{"formula": "thallium mercury cadmium telluride Tl2Hg2Cd4Te7", "sg": "Cm", "xc": "an optimally tuned hybrid (PBE-based, with a spin-orbit correction)", "calculated excess of the least direct gap over the band gap, by the optimally tuned hybrid [eV]": 0.02}
{"formula": "strontium gallium nitride Sr3Ga3N5", "sg": "P-1", "xc": "an optimally tuned hybrid (PBE-based, with a spin-orbit correction)", "calculated excess of the least direct gap over the band gap, by the optimally tuned hybrid [eV]": 0.00}
{"formula": "Sc2Si4O11", "sg": "C2/c", "xc": "an optimally tuned hybrid (PBE-based)", "calculated excess of the least direct gap over the band gap, by the optimally tuned hybrid [eV]": 0.14, "tuned share of exact exchange at short range [%]": 33.5, "spread of the Wannier function that it's tuned on [Å²]": 0.98}